crystal  symmetry  case  functional  remark  result
RbBS2  R-3c  electrons  r2SCAN with spin–orbit coupling  -  (S²σ/τ)_max at T = 300 K 12 ×10¹⁰ W/(m K² s); (S²σ/τ)_max at T = 600 K 15 ×10¹⁰ W/(m K² s); (S²σ/τ)_max at T = 900 K 15 ×10¹⁰ W/(m K² s)
YO(NO3)  Pcca  electrons as charge carriers  r2SCAN with spin–orbit coupling  The electrons are so heavy that they may hop rather than move in bands, which the calculation assumes  (S²σ/τ)_max at T = 300 K 7.9 ×10¹⁰ W/(m K² s); (S²σ/τ)_max at T = 600 K 9.7 ×10¹⁰ W/(m K² s); (S²σ/τ)_max at T = 900 K 9.9 ×10¹⁰ W/(m K² s)
PrAgSn  P6_3mc  electrons as charge carriers  r2SCAN with spin–orbit coupling  The undoped crystal's own electrons and holes change the coefficient by 10 μV/K or more up to 10²¹ per cm³ at 300 K, up to 10²¹ at 600 K and up to 10²¹ at 900 K, and the second set's often at heavier doping and lower temperature too. Those values hang on the overlap, and on giving electrons and holes the same relaxation time. r2SCAN can close a real gap. In the DFT code and without spin-orbit coupling, HSE06 gives these bands no gap  (S²σ/τ)_max at T = 300 K 4.3 ×10¹⁰ W/(m K² s); (S²σ/τ)_max at T = 600 K 12 ×10¹⁰ W/(m K² s); (S²σ/τ)_max at T = 900 K 18 ×10¹⁰ W/(m K² s)
Be2SnSiAs4  I-4  electrons as charge carriers  HSE06 with spin–orbit coupling  -  maximum PF/τ at 300 K with a Seebeck coefficient of at least 100 μV/K in magnitude 2.5 ×10¹⁰ W/(m K² s); maximum PF/τ at 600 K with a Seebeck coefficient of at least 100 μV/K in magnitude 21 ×10¹⁰ W/(m K² s)
monoclinic SiAs  C2/m  p-type carriers  r2SCAN with spin–orbit coupling  The undoped crystal's own electrons and holes change the coefficient by 10 μV/K or more up to 10¹⁸ per cm³ at 900 K, and the second set's often at heavier doping and lower temperature too. Those values hang on the gap, and on giving electrons and holes the same relaxation time. r2SCAN usually makes a gap too narrow. HSE06 gives these bands a gap of 1.52 eV  (S²σ/τ)_max at T = 300 K 9.9 ×10¹⁰ W/(m K² s); (S²σ/τ)_max at T = 600 K 17 ×10¹⁰ W/(m K² s); (S²σ/τ)_max at T = 900 K 24 ×10¹⁰ W/(m K² s)
Al2Si4O10(O2)  P-1  electrons as charge carriers  r2SCAN with spin–orbit coupling  The electrons are so heavy that they may hop rather than move in bands, which the calculation assumes  (S²σ/τ)_max at T = 300 K 2.4 ×10¹⁰ W/(m K² s); (S²σ/τ)_max at T = 600 K 1.6 ×10¹⁰ W/(m K² s); (S²σ/τ)_max at T = 900 K 1.2 ×10¹⁰ W/(m K² s)
BeAlB  F-43m  electrons as charge carriers  HSE06 with spin–orbit coupling  -  (S²σ/τ)_max at T = 300 K 7.9 ×10¹⁰ W/(m K² s); (S²σ/τ)_max at T = 600 K 21 ×10¹⁰ W/(m K² s); (S²σ/τ)_max at T = 900 K 38 ×10¹⁰ W/(m K² s)
CaZn2P2  P-3m1  holes  r2SCAN with spin–orbit coupling  The undoped crystal's own electrons and holes change the coefficient by 10 μV/K or more up to 10¹⁸ per cm³ at 900 K, and the second set's often at heavier doping and lower temperature too. Those values hang on the gap, and on giving electrons and holes the same relaxation time. r2SCAN usually makes a gap too narrow. HSE06 gives these bands a gap of 1.51 eV  maximum PF/τ at 300 K with a Seebeck coefficient of at least 100 μV/K in magnitude 7.5 ×10¹⁰ W/(m K² s)